DFT results

crystal	symmetry	functional	result
Zr4RhZn	P4/mmm	DFT-r2SCAN	mean Bader basin volume (Zr) 18.2 Å³; mean Bader basin volume (Rh) 23.4 Å³; mean Bader basin volume (Zn) 21.1 Å³
Zr2Au	C2/m	DFT-r2SCAN	mean Bader basin volume (Zr) 18.7 Å³; mean Bader basin volume (Au) 25.7 Å³
Ba6RhAgAu	P-31c	DFT-r2SCAN	mean Bader basin volume (Ba) 45.1 Å³; mean Bader basin volume (Rh) 45.7 Å³; mean Bader basin volume (Ag) 57.3 Å³; mean Bader basin volume (Au) 49.9 Å³
Sr2GdRuO6	I4/m	DFT-r2SCAN	mean Bader basin volume (Sr) 17.0 Å³; mean Bader basin volume (Gd) 13.7 Å³; mean Bader basin volume (Ru) 9.6 Å³; mean Bader basin volume (O) 13.7 Å³
C5H9Al3FN2O12P3	P-1	r2SCAN+rVV10	mean Bader basin volume (F) 12.9 Å³
KPaV2O8	P-3m1	DFT-r2SCAN	mean Bader basin volume (K) 20.9 Å³; mean Bader basin volume (Pa) 16.0 Å³; mean Bader basin volume (V) 7.9 Å³; mean Bader basin volume (O) 19.2 Å³
Sc3PdS	Cmcm	DFT-r2SCAN	mean Bader basin volume (Sc) 13.2 Å³; mean Bader basin volume (Pd) 35.1 Å³; mean Bader basin volume (S) 25.0 Å³
Li3OsCl8	C222	DFT-r2SCAN	mean Bader basin volume (Li) 3.7 Å³; mean Bader basin volume (Os) 13.0 Å³; mean Bader basin volume (Cl) 31.1 Å³
ordered Y2Mg0.5Zn0.5	P4/mmm	DFT-r2SCAN	mean Bader basin volume (Y) 25.2 Å³; mean Bader basin volume (Mg) 32.5 Å³; mean Bader basin volume (Zn) 30.7 Å³
C15H17ClN2O	P-1	r2SCAN+rVV10	mean Bader basin volume (C) 9.9 Å³; mean Bader basin volume (H) 5.4 Å³; mean Bader basin volume (O) 19.2 Å³; mean Bader basin volume (N) 13.2 Å³; mean Bader basin volume (Cl) 34.3 Å³
Ba2Ag3In6	P-62m	DFT-r2SCAN	mean Bader basin volume (Ba) 28.8 Å³; mean Bader basin volume (Ag) 26.9 Å³; mean Bader basin volume (In) 27.9 Å³
La2Ir3Si	R-3m	DFT-r2SCAN	mean Bader basin volume (La) 18.6 Å³; mean Bader basin volume (Ir) 20.6 Å³; mean Bader basin volume (Si) 13.4 Å³
Rb2KGdI6	C2	r2SCAN+rVV10	mean Bader basin volume (Rb) 30.2 Å³; mean Bader basin volume (K) 23.1 Å³; mean Bader basin volume (Gd) 18.5 Å³; mean Bader basin volume (I) 57.7 Å³
TaW3Mo4	Pmmm	DFT-r2SCAN	mean Bader basin volume (Ta) 14.7 Å³; mean Bader basin volume (W) 16.8 Å³; mean Bader basin volume (Mo) 15.7 Å³
ScRhZn	P-62m	DFT-r2SCAN	mean Bader basin volume (Sc) 10.8 Å³; mean Bader basin volume (Rh) 22.4 Å³; mean Bader basin volume (Zn) 15.6 Å³
V8GaC4	C2/m	DFT-r2SCAN	mean Bader basin volume (V) 10.3 Å³; mean Bader basin volume (Ga) 19.2 Å³; mean Bader basin volume (C) 10.7 Å³
Hf2ZrNi2Pd2P4	Pm	DFT-r2SCAN	mean Bader basin volume (Hf) 13.1 Å³; mean Bader basin volume (Zr) 12.8 Å³; mean Bader basin volume (Ni) 11.9 Å³; mean Bader basin volume (Pd) 17.3 Å³; mean Bader basin volume (P) 18.6 Å³
ScCo4B4	P4_2/nmc	DFT-r2SCAN	mean Bader basin volume (Sc) 9.6 Å³; mean Bader basin volume (Co) 10.2 Å³; mean Bader basin volume (B) 8.0 Å³
Ni4GeB	C2/c	DFT-r2SCAN	mean Bader basin volume (Ni) 10.6 Å³; mean Bader basin volume (Ge) 12.7 Å³; mean Bader basin volume (B) 6.6 Å³
Ca3Ag7Zn4	C2/m	DFT-r2SCAN	mean Bader basin volume (Ca) 14.4 Å³; mean Bader basin volume (Ag) 23.3 Å³; mean Bader basin volume (Zn) 18.4 Å³
LaRh4Sn6	I-42m	DFT-r2SCAN	mean Bader basin volume (La) 22.4 Å³; mean Bader basin volume (Rh) 20.1 Å³; mean Bader basin volume (Sn) 22.4 Å³
SrCaZnAl	F-43m	DFT-r2SCAN	mean Bader basin volume (Sr) 20.8 Å³; mean Bader basin volume (Ca) 16.2 Å³; mean Bader basin volume (Zn) 33.2 Å³; mean Bader basin volume (Al) 41.1 Å³
Rb2LiGdCl6	Fm-3m	r2SCAN+rVV10	mean Bader basin volume (Rb) 29.2 Å³; mean Bader basin volume (Li) 3.5 Å³; mean Bader basin volume (Gd) 15.6 Å³; mean Bader basin volume (Cl) 32.7 Å³
ScSnTe3	P2_1/m	r2SCAN+rVV10	mean Bader basin volume (Sc) 12.0 Å³; mean Bader basin volume (Sn) 23.1 Å³; mean Bader basin volume (Te) 40.8 Å³
NiPt(CN)6	Fm-3m	DFT-r2SCAN	mean Bader basin volume (Ni) 8.5 Å³; mean Bader basin volume (Pt) 14.4 Å³; mean Bader basin volume (C) 11.0 Å³; mean Bader basin volume (N) 19.4 Å³
Fe2IrPt9	P4/mmm	DFT-r2SCAN	mean Bader basin volume (Fe) 9.5 Å³; mean Bader basin volume (Ir) 15.0 Å³; mean Bader basin volume (Pt) 15.9 Å³
Ag6InO8(NO3)	Fmm2	DFT-r2SCAN	mean Bader basin volume (Ag) 15.6 Å³; mean Bader basin volume (In) 12.2 Å³; mean Bader basin volume (N) 5.8 Å³; mean Bader basin volume (O) 11.9 Å³
SrAgGa3	Cmcm	DFT-r2SCAN	mean Bader basin volume (Sr) 19.4 Å³; mean Bader basin volume (Ag) 24.1 Å³; mean Bader basin volume (Ga) 21.0 Å³
Y3Ag2Ga3	Cmcm	DFT-r2SCAN	mean Bader basin volume (Y) 17.1 Å³; mean Bader basin volume (Ag) 24.8 Å³; mean Bader basin volume (Ga) 24.3 Å³
SrCaGeS4	P21/m	DFT-r2SCAN	mean Bader basin volume (Sr) 19.3 Å³; mean Bader basin volume (Ca) 13.9 Å³; mean Bader basin volume (Ge) 11.9 Å³; mean Bader basin volume (S) 31.2 Å³
Zr2CoP2	P63/mmc	DFT-r2SCAN	mean Bader basin volume (Zr) 13.3 Å³; mean Bader basin volume (Co) 12.4 Å³; mean Bader basin volume (P) 20.4 Å³
Ti3B4	Immm	DFT-r2SCAN	mean Bader basin volume (Ti) 9.3 Å³; mean Bader basin volume (B) 10.0 Å³